[r2SCAN+rVV10] BaAgS5 [C2/c]: interband ε2 (3 eV) = 2.8, interband ε2 (5 eV) = 5.1
[r2SCAN+rVV10 with HSE06 band edges] SnO (stannous oxide) [Pmn21, no. 31], tin-site magnesium (Mg_Sn), at the allowed chemical potentials that minimize its formation energy: formation energy with Fermi level at valence band top (charge 0) = 1.33 eV
[r2SCAN+rVV10 with HSE06 band edges] P63mc AlN(10-10) with a Fd-3m ZnFe2O4(111) overlayer: valence offset (film less substrate) = -0.329 eV, conduction offset (film less substrate) = -3.09 eV
[PBEsol] SnC6Si [I-4, no. 82]: hole mass (harmonic mean over directions) = 0.438 m_e, median energy of the optical transitions = 6.562 eV
[r2SCAN+rVV10 with HSE06 band edges] molybdenite (molybdenum(IV) sulfide) [P63/mmc, no. 194], cobalt interstitial (Co_i): zero phonon line (hole capture at charge -1) = 0.86 eV, relaxation energy (hole capture at charge -1) = 0.09 eV, mean phonon energy (hole capture at charge -1) = 39 meV, lower bound on the Huang Rhys factor (hole capture at charge -1) = 2.3, classical barrier to nonradiative capture (hole capture at charge -1) = 1.64 eV, emission peak if radiative (hole capture at charge -1) = 0.77 eV
[the Bethe-Salpeter equation (on r2SCAN's bands)] GaAl3N4 [P3m1]: binding energy of the lowest singlet exciton by the Bethe-Salpeter equation = 0.195 eV, height of the first bright exciton above the lowest singlet = 0.000 meV, separation of the lowest singlet from the first that isn't dark = 0.000 meV, total oscillator strength of the first bright exciton = 0.91 per nm³, best-polarised oscillator strength of the first bright exciton = 1.4 per nm³
[r2SCAN] Lu2Cu2O2SeS [P4mm, no. 99]: mean Bader charge (Lu) = 2.13 e, mean Bader charge (Cu) = 0.39 e, mean Bader charge (O) = -1.40 e, mean Bader charge (Se) = -1.09 e, mean Bader charge (S) = -1.15 e
[r2SCAN] YZrRu4 [F-43m, no. 216]: interband ε2 (3 eV) = 13, interband ε2 (5 eV) = 9.4
[r2SCAN+rVV10] C11H11ClN2Sn [P-1, no. 2]: mean Bader charge (N) = -1.38 e, mean Bader charge (H) = 0.05 e, mean Bader charge (Sn) = 1.26 e, mean Bader charge (C) = 0.15 e, mean Bader charge (Cl) = -0.69 e
[r2SCAN] Ba2NiReO6 [Fm-3m, no. 225]: site moments (Ni) = 1.70 μB, site moments (Re) = 0.48 μB, site moments (O) = 0.06 μB; vs expt.: Ba2NiReO6 (six-layer hexagonal, P3m1): ordered moment = 1.6 μB (for Ni, along c, neutron powder diffraction)
[r2SCAN] Na2Cu(SO4)2·6H2O [P21/c, no. 14]: nearest neighbours (H–O) = 0.97 Å, nearest neighbours (S–O) = 1.47 Å, nearest neighbours (Cu–O) = 1.94 Å, nearest neighbours (Na–O) = 2.36 Å
[a fit to the RPA's screening (on r2SCAN's bands)] Sc2O3 (scandium(III) oxide) [R-3c, no. 167]: inverse range of the screening = 1.46 Å⁻¹